First-principles data

K<sub>2</sub>InP<sub>2</sub>S<sub>7</sub> (C2/m)
functional: r2SCAN+rVV10 and r2SCAN
hole Frohlich coupling: 4.89
hole polaron binding: 134 meV
mean longitudinal polar phonon: 26 meV

chalcopyrite GaAlP<sub>2</sub>
functional: r²SCAN
hole Frohlich coupling: 0.304
hole polaron binding: 16 meV
mean longitudinal polar phonon: 54 meV

SrHI (P4/nmm)
functional: r2SCAN+rVV10 and r2SCAN
hole Frohlich coupling: 2.33
hole polaron binding: 88 meV
hole polaron mass: 1.2 m_e
mean longitudinal polar phonon: 36 meV

Sr4CaTe5 (I4/mmm)
functional: r2SCAN+rVV10 and r2SCAN
hole Frohlich coupling: 1.63
hole polaron binding: 36 meV
hole polaron mass: 0.77 m_e
mean longitudinal polar phonon: 22 meV